{"compound": "P63/mmc WSe2(0001) on Pbam Bi2Al4O9(100)", "method": "r2SCAN+rVV10", "interface separation energy [J/m2]": 0.152, "shortest distance across the interface [angstrom]": 3.51, "dipole-induced potential shift at the interface [eV]": -0.0895}
{"compound": "IrNb2Si2", "space_group": "C2/m, monoclinic", "method": "r2SCAN", "ΔH_f [eV per atom]": -0.73}
{"compound": "CrCa2N3", "space_group": "P-1, triclinic", "method": "r2SCAN", "elastic modulus c44 [GPa]": 74.5, "elastic modulus c55 [GPa]": 45.6, "elastic modulus c66 [GPa]": 48.6, "elastic modulus c14 [GPa]": 0.3, "elastic modulus c15 [GPa]": -8.8, "elastic modulus c16 [GPa]": -13.9}
{"compound": "CdHgMg2Se4", "space_group": "I-42m, tetragonal", "system": "selenium monovacancy, at the defect's most favorable μ limit", "method": "r2SCAN+rVV10 with HSE06 band edges", "remark": "further charges may be stable", "formation energy E_f of the defect with charge +2 for a Fermi level at the top of the valence band [eV]": 0.26, "formation energy E_f of the defect with charge 0 for a Fermi level at the top of the valence band [eV]": 2.07}
{"compound": "Bi3SbTe6", "space_group": "P21/m, monoclinic", "system": "sulfur interstitial", "method": "the study of a defect (r2SCAN+rVV10, against HSE06's band edges)", "formation energy of the defect with the Fermi level at mid-gap, under growth conditions that favour it [eV]": 0.87, "ΔE_f of the interstitial (E_F at mid-gap, μ of the pure element) [eV]": 0.51}
{"compound": "CrBa2N3", "space_group": "P-1, triclinic", "system": "neutral nitrogen monovacancy, Wyckoff position 2i (0.4, 0.85, 0.89), N-rich limit", "method": "r2SCAN", "defect formation enthalpy ΔH_f [eV]": 2.85}
{"compound": "Al7Cu6Co", "space_group": "P2/m, monoclinic", "method": "MACE-MPA-0 (machine-learned potential)", "compression modulus [GPa]": 116}
{"compound": "AuYb", "space_group": "Pnma, orthorhombic", "method": "r2SCAN", "unscreened Drude plasma energy [eV]": 3.25, "minimum unscreened plasma energy over polarizations [eV]": 2.77, "lowest volume plasmon energy E_p [eV]": 11.11, "−ε_1/ε_2 at 633 nm": 0.86, "fraction of incident sunlight absorbed by an opaque specimen [%]": 36, "T_vis of a 10 nm film [%]": 39}
{"compound": "LaPd2Zn3", "space_group": "P6/mmm", "method": "r2SCAN", "ρλ product along the least favorable axis [×10⁻¹⁶ Ω m²]": 15.3}
{"compound": "AlCuBrCl3", "space_group": "P1, triclinic", "method": "r2SCAN+rVV10", "hole effective mass at 11° from [1−10] [mₑ]": 7.2, "hole effective mass at 17° from [110] [mₑ]": 16, "valence-band hole effective mass at an angle of 13° to the reciprocal axis c* [mₑ]": 41}
{"compound": "In8Mg4Sr", "space_group": "I4/mmm, tetragonal", "method": "r2SCAN", "elastic modulus c11 [GPa]": 61.3, "elastic modulus c12 [GPa]": 38.7, "elastic modulus c13 [GPa]": 30.3, "elastic modulus c33 [GPa]": 58.6, "elastic modulus c44 [GPa]": 13.5, "elastic modulus c66 [GPa]": 14.5}
{"compound": "C9H4Br3N", "space_group": "P21/c, monoclinic", "method": "HSE06", "calculated direct band gap [eV]": 3.61, "calculated band gap including spin-orbit coupling [eV]": 3.61}
{"compound": "Ti10Ge7", "space_group": "P-31m", "system": "elements: metals", "method": "r2SCAN", "minimum anti-site pair energy [eV]": 3.57}
{"compound": "Mg3TeO6", "space_group": "R3", "system": "Mg vacancy, site 3a at 0 0 0.49", "method": "r2SCAN with HSE06 band edges", "emission FWHM at 300 K for electron capture in charge state -1 [eV]": 0.72}
{"compound": "SnTiHf", "space_group": "P-62m, hexagonal", "method": "r2SCAN", "ω_p [eV]": 2.52, "Fermi velocity v_F (rms) [×10⁵ m/s]": 3.16, "bulk resistivity × electron mean free path [×10⁻¹⁶ Ω m²]": 25.2, "minimum plasma energy ħω_p [eV]": 1.49, "largest principal value of ω_p [eV]": 3.82, "electrical resistivity times electron mean free path (ρ·λ) for transport along the best axis [×10⁻¹⁶ Ω m²]": 10.8}
{"compound": "Cs2KRhC6N6", "space_group": "P21/c, monoclinic", "method": "r2SCAN", "maximum polar-mode LO frequency ω_LO [1/cm]": 2182}